Formula; Space group; Theory; Remark; Result; measured
B1 cesium fluoride; -; r2SCAN; -; lattice constant a 6.029 Å; a = 6.02 Å (NaCl structure, 293 K)
tetragonal Sr2FeAsO6; I4/m; PBEsol; not the ground state; "lattice constant a 5.424 Å; c lattice constant 7.711 Å"; -
monoclinic Mg2CdHgSeTe3; Pm; HSE06; -; "lattice constant a 7.393 Å; unit-cell parameter b 4.529 Å; c lattice constant 7.823 Å; calculated density 5.220 g cm⁻³; mean nearest-neighbour distance 2.717 Å; conventional unit cell angle β 90.18 deg"; -
sillenite Bi12GeO20; -; rVV10; -; lattice constant a 10.294 Å; a = 10.146 Å (cubic, 298 K)